compound; method; remark; result
Y5Si3(0001)/AlPO4(0001) interface; r2SCAN+rVV10 with HSE06 band edges; this method failed a lab check: a barrier's change between two metals on one substrate; "barrier height Φ_Bn 1.76 eV; barrier height Φ_Bp 6.08 eV"
Nb5N6(0001)/SrSe(100) interface; r2SCAN+rVV10 with HSE06 band edges; this method failed a lab check: a barrier's change between two metals on one substrate; "barrier height Φ_Bn 0.118 eV; barrier height Φ_Bp 2.82 eV"
film of Si0.6Zr0.4O1.22N0.52 on 4H-SiC; r2SCAN with hybrid band edges; "a learned potential made the glass; this method failed a lab check: barrier for electrons"; ΔE_c (Si0.6Zr0.4O1.22N0.52 relative to 4H-SiC) 0.852 eV
Sc3Si5/c-BN(110) Schottky contact; r2SCAN with HSE06 band edges; this method failed its lab check; "barrier height Φ_Bn 2.70 eV; barrier height Φ_Bp 3.09 eV"
HfNi2Ga/CdSe(000-1) Schottky contact; r2SCAN with HSE06 band edges; this method failed its lab check; "barrier height Φ_Bn 0.08 eV; barrier height Φ_Bp 1.33 eV"
Zr3Si2/Si(111) Schottky contact, with segregated Ga; r2SCAN with HSE06 band edges; this method failed its lab check; "barrier height Φ_Bn 0.78 eV; barrier height Φ_Bp 0.34 eV"
NbB2/InP(100) Schottky contact; r2SCAN with HSE06 band edges; "this method failed a lab check: a barrier's change between two contacts on one III–V crystal; this method failed a lab check: a barrier's change between two nitrides or other such compounds on Si or Ge"; "barrier height Φ_Bn 0.24 eV; barrier height Φ_Bp 1.10 eV"
In(101)/SrF2(111) (fluorite structure) stack; r2SCAN+rVV10 with HSE06 band edges; -; barrier height Φ_Bn 3.16 eV
MoNi3/AlP(001) Schottky contact; r2SCAN with HSE06 band edges; this method failed its lab check; "barrier height Φ_Bn 0.82 eV; barrier height Φ_Bp 1.44 eV"
TbZn(100)/Ag2ZnSiO4(010) interface; r2SCAN+rVV10 with HSE06 band edges; "this method failed a lab check: a barrier's change between two metals on one substrate; 4f levels left out"; "barrier height Φ_Bn 0.08 eV; barrier height Φ_Bp 2.10 eV"
Rh2Si on Si(110), with segregated Sc; r2SCAN with HSE06 band edges; this method failed its lab check; "barrier height Φ_Bn 0.60 eV; barrier height Φ_Bp 0.52 eV"
Al(110)/NaI(110) interface, coincidence cell 3; r2SCAN+rVV10 with HSE06 band edges; this method failed a lab check: a barrier's change between two metals on one substrate; "barrier height Φ_Bn 1.74 eV; barrier height Φ_Bp 2.73 eV"
Fm-3m ScSb(100) on P3121 Te(10-10); r2SCAN+rVV10 with HSE06 band edges; this method failed a lab check: a barrier's change between two metals on one substrate; "barrier height Φ_Bn 0.45 eV; barrier height Φ_Bp -0.04 eV"
LaMg2(100)/tetragonal BaTiO3(100) interface; r2SCAN+rVV10 with HSE06 band edges; this method failed a lab check: a barrier's change between two metals on one substrate; "barrier height Φ_Bn 0.00 eV; barrier height Φ_Bp 3.28 eV"
Pnma Ni2Si(100) on R-3m BaSiF6(10-10); r2SCAN+rVV10 with HSE06 band edges; this method failed a lab check: a barrier's change between two metals on one substrate; "barrier height Φ_Bn 3.78 eV; barrier height Φ_Bp 6.53 eV"
TaPt2/Ga2AsSb(001) Schottky contact; r2SCAN with HSE06 band edges; this method failed its lab check; "barrier height Φ_Bn 0.10 eV; barrier height Φ_Bp 0.31 eV"
Fm-3m TiC(100) on Fd-3m ZnRh2O4(100); r2SCAN+rVV10 with HSE06 band edges; this method failed a lab check: a barrier's change between two metals on one substrate; "barrier height Φ_Bn 1.52 eV; barrier height Φ_Bp 1.42 eV"
NbAu2(10-10)/SrAl4O7(100) interface; r2SCAN+rVV10 with HSE06 band edges; this method failed a lab check: a barrier's change between two metals on one substrate; "barrier height Φ_Bn 0.93 eV; barrier height Φ_Bp 4.66 eV"
PtIn2(110)/cubic CdSe(110) interface; r2SCAN+rVV10 with HSE06 band edges; this method failed a lab check: a barrier's change between two metals on one substrate; "barrier height Φ_Bn 0.01 eV; barrier height Φ_Bp 1.38 eV"
Rh(001)/YAlO3(001) (orthorhombic perovskite structure) stack; r2SCAN+rVV10 with HSE06 band edges; -; barrier height Φ_Bn 3.85 eV
AlTi4N3(0001)/MgGeO3(110) interface; r2SCAN+rVV10 with HSE06 band edges; this method failed a lab check: a barrier's change between two metals on one substrate; "barrier height Φ_Bn 1.11 eV; barrier height Φ_Bp 3.48 eV"
film of B2Hf2O7 on GaN; r2SCAN with hybrid band edges; "a learned potential made the glass; this method failed a lab check: barrier for electrons"; ΔE_c (B2Hf2O7 relative to GaN) 2.79 eV
Au/BeTe(110) Schottky contact; r2SCAN with HSE06 band edges; "this method failed a lab check: a barrier's change between two contacts on one III–V crystal; this method failed a lab check: a barrier's change between two nitrides or other such compounds on Si or Ge"; "barrier height Φ_Bn 1.67 eV; barrier height Φ_Bp 0.743 eV"
MoSi2/AlSb(110) Schottky contact; r2SCAN with HSE06 band edges; "this method failed a lab check: a barrier's change between two contacts on one III–V crystal; this method failed a lab check: a barrier's change between two nitrides or other such compounds on Si or Ge"; "barrier height Φ_Bn 0.89 eV; barrier height Φ_Bp 0.68 eV"
Fm-3m Au(111) on C2/m In2Ge2O7(010); r2SCAN+rVV10 with HSE06 band edges; this method failed a lab check: a barrier's change between two metals on one substrate; "barrier height Φ_Bn 1.01 eV; barrier height Φ_Bp 2.86 eV"
Hf2Si/CdSe(0001) Schottky contact; r2SCAN with HSE06 band edges; this method failed its lab check; "barrier height Φ_Bn -0.57 eV; barrier height Φ_Bp 1.98 eV"
Ir(110)/YAlO3(001) interface; r2SCAN+rVV10 with HSE06 band edges; this method failed a lab check: a barrier's change between two metals on one substrate; "barrier height Φ_Bn 4.56 eV; barrier height Φ_Bp 2.80 eV"
1L h-BN/Mo(110) interface; r2SCAN+rVV10 with HSE06 band edges; -; "barrier height Φ_Bn 2.072 eV; barrier height Φ_Bp 3.549 eV"
1L MoSSe (S side down)/TiC(100) interface; r2SCAN+rVV10 with HSE06 band edges; this method failed a lab check: a barrier's change between two contacts, against spectra; "barrier height Φ_Bn 0.343 eV; barrier height Φ_Bp 1.604 eV"
Pt2Ge(10-10)/CsF(110) interface; r2SCAN+rVV10 with HSE06 band edges; this method failed a lab check: a barrier's change between two metals on one substrate; "barrier height Φ_Bn 3.14 eV; barrier height Φ_Bp 4.20 eV"
MoN/InP(110) Schottky contact; r2SCAN with HSE06 band edges; "this method failed a lab check: a barrier's change between two contacts on one III–V crystal; this method failed a lab check: a barrier's change between two nitrides or other such compounds on Si or Ge"; "barrier height Φ_Bn 0.340 eV; barrier height Φ_Bp 0.996 eV"
Fm-3m Ag(111) on Fm-3m HfO2(110), fit 2; r2SCAN+rVV10 with HSE06 band edges; this method failed a lab check: a barrier's change between two metals on one substrate; "barrier height Φ_Bn 2.43 eV; barrier height Φ_Bp 3.00 eV"